Computed values

## orthorhombic At3La (Cmcm, orthorhombic)
rVV10 results
hole mass (harmonic mean over directions): 0.405 m_e
shear modulus (Hill average): 10.55 GPa
Young's modulus (Hill average): 27.19 GPa
Poisson's ratio (Hill average): 0.289

## orthorhombic BeCd2Hg2S5 (Imm2, orthorhombic)
PBEsol results
hole mass (harmonic mean over directions): 0.204 m_e
shear modulus (Hill average): 20.74 GPa
Young's modulus (Hill average): 56.32 GPa
Poisson's ratio (Hill average): 0.358
longitudinal speed of sound in a polycrystal: 3.994 km/s

## rhombohedral Al2BGa4P7 (R3m, rhombohedral)
PBEsol results
hole mass (harmonic mean over directions): 0.261 m_e
shear modulus (Hill average): 52.60 GPa
Young's modulus (Hill average): 132.3 GPa
elastic constant C11: 162.8 GPa
elastic constant C12: 56.05 GPa

## orthorhombic BeHg2SSe2 (Imm2, orthorhombic)
r2SCAN results
remark: doubtful: the gap is so narrow that the bands may be inverted
hole mass (harmonic mean over directions): 0.097 m_e